First-principles data

hexagonal La2O3 (space group P-3m1), N on O's site next to a vacancy of O by HSE06 (remark: a level of N_O–v_O may be missing) -> (4+/2+) charge transition level above the VBM 1.78 eV, (4+/2+) charge transition level below the CBM 3.53 eV, (2+/+) charge transition level above the VBM 1.98 eV, (2+/+) charge transition level below the CBM 3.33 eV, (+/0) charge transition level above the VBM 3.80 eV, (+/0) charge transition level below the CBM 1.50 eV
SrY2O4 (space group Cmcm), Y on Sr's site by HSE06 -> (+/0) charge transition level above the VBM 4.67 eV, (+/0) charge transition level below the CBM 0.03 eV
barium lanthanum silver sulfide Ba2LaAg5S6 (space group C2/m, No. 12), K(Ba) by HSE06 -> (0/-) charge transition level above the VBM 0.06 eV, (0/-) charge transition level below the CBM 2.19 eV
bixbyite diindium trioxide (space group Ia-3, No. 206), Zn(In)–Ge(In) by PBE0 -> (+/0) charge transition level above the VBM 0.90 eV
titanium tin oxide TiSn7O16 (space group Immm, No. 71), Sn(i) by HSE06 (remark: further charges may be stable) -> (4+/3+) charge transition level above the VBM 2.40 eV, (4+/3+) charge transition level below the CBM 0.99 eV, (+/0) charge transition level above the VBM 3.37 eV, (+/0) charge transition level below the CBM 0.02 eV
magnesium mercury cadmium selenide Mg2HgCdSe4 (space group I-42m, No. 121), Cr(Mg) by r2SCAN+rVV10 with HSE06 band edges -> (2+/+) charge transition level above the VBM 0.29 eV, (2+/+) charge transition level below the CBM 1.69 eV, (+/0) charge transition level above the VBM 0.98 eV, (+/0) charge transition level below the CBM 1.00 eV
lanthanum bismuth oxide La4Bi2O9 (space group P1, No. 1), V(La), at (0.05, 0.68, 0.36), Wyckoff 1a by r2SCAN with HSE06 band edges (remark: further charges may be stable) -> (0/-) charge transition level above the VBM 1.45 eV, (0/-) charge transition level below the CBM 2.16 eV, (-/3-) charge transition level above the VBM 1.45 eV, (-/3-) charge transition level below the CBM 2.16 eV
zinc gallium sulfide (ZnGa2S4) (space group P-42m, No. 111), S(Zn) by HSE06 -> (+/0) charge transition level above the VBM 0.75 eV, (+/0) charge transition level below the CBM 2.42 eV, (0/2-) charge transition level above the VBM 2.29 eV, (0/2-) charge transition level below the CBM 0.88 eV